First-principles data

| formula | space group | case | method | remark | result |
|---|---|---|---|---|---|
| CdTl2SiTe4 | I-42m, #121 | - | hybrid DFT (HSE06) | - | theoretical energy gap 1.06 eV |
| ZnCs2Po2 | C2/c, #15 | Ba at the Cs position, substituted fraction x = 1/12 | DFT-PBEsol | doubtful: the moment doesn't fit the electron count, so bands are partly filled on this k-mesh | theoretical maximum gap around the Fermi energy 1.242 eV; theoretical gap between the highest occupied and lowest unoccupied levels 0.000 eV |
| alpha-quartz SiO2 | - | Na–Zr complex (Na_i–Zr_Si) | PBE0 | - | pair binding energy (> 0 is attractive) for (Zr_Si–Na_i)¹⁺ from Zr_Si⁰ + Na_i¹⁺ 0.16 eV |
| C6H8AuN3 | C2/m, #12 | - | r2SCAN+rVV10 shifted to the HSE06 gap | - | theoretical absorption onset relative to the band gap 0.00 eV; direct optical absorption onset E_onset at 10 μm⁻¹ 2.51 eV; linear absorption coefficient (direct transitions, 589 nm) 0.00 per μm; maximum theoretical PV efficiency for a 0.5-micrometer-thick absorber (direct absorption only) 14.1 % |
| Ba2PdSi3 | Fmmm | - | DFT (r2SCAN) | - | mean net atomic charge of Ba from Bader analysis 1.25 e; mean net atomic charge of Pd from Bader analysis -0.91 e; mean net atomic charge of Si from Bader analysis -0.53 e |
| Fe7Hf2 | C2/m, #12 | - | DFT (r2SCAN) | - | G-modulus 73 GPa; tensile modulus 188 GPa |
| MgHg2Be2Te5 | Imm2 | - | DFT (r2SCAN) | - | theoretical minimum direct energy gap 0.940 eV |
| CuAlHfS4 | Imma | - | DFT (r2SCAN) | - | bulk modulus B 92 GPa |
| Cr2Ba2RbCl11 | I4/mmm, #139 | - | r2SCAN+U+rVV10 shifted to the HSE06 gap | - | direct optical absorption onset E_onset at 1 μm⁻¹ 4.03 eV; theoretical absorption onset relative to the band gap 0.14 eV; direct optical absorption onset E_onset at 10 μm⁻¹ 4.48 eV; linear absorption coefficient (direct transitions, 589 nm) 0.00 per μm; maximum theoretical PV efficiency for a 0.5-micrometer-thick absorber (direct absorption only) 0.0 % |
| Nb6LiCl19 | Pmma, #51 | Cl-site vacancy, Wyckoff 2f, x = 0.25, y = 0.5, z = 0.58 | r2SCAN+rVV10 with HSE06 band edges | further charges may be stable | 0–0 transition energy for hole capture starting from charge state 0 0.95 eV; structural relaxation energy after a defect of charge 0 captures a hole 0.16 eV; average phonon energy for hole capture in charge state 0 33 meV; lower bound on the Huang–Rhys factor S for hole capture in charge state 0 4.7; classical hole capture barrier from the configuration coordinate diagram (initial charge 0) 1.01 eV; photoluminescence peak energy for radiative recombination of a valence-band hole with the defect in charge state 0 0.79 eV |
| Pa2ScRb3Te6 | C2/m, #12 | - | r2SCAN+rVV10 | - | mean net atomic charge of Rb from Bader analysis 0.76 e; mean net atomic charge of Sc from Bader analysis 1.65 e; mean net atomic charge of Pa from Bader analysis 1.76 e; mean net atomic charge of Te from Bader analysis -1.24 e |
| Cs2Ac2ZrSe6 | C2/m | Nb on Zr's site, in the growth that favours it most | r2SCAN+rVV10 with HSE06 band edges | - | formation energy at the VBM for charge state +1 -0.21 eV; formation energy at the VBM for charge state 0 1.22 eV; formation energy at the VBM for charge state -1 3.20 eV; formation energy at the VBM for charge state -2 5.86 eV |